K2Na2HgP2 (space group No. 166) by r2SCAN+rVV10 => electron eff. mass (ab plane) 0.65 mₑ, me*[001] 0.64 mₑ
MgMnSiO5 (space group No. 2) by r2SCAN+U => me* at 16° from c 6.3 mₑ, electron effective mass at 7° from the a axis 9.9 mₑ, effective mass of electrons (11° from the normal to the a–c plane) 15 mₑ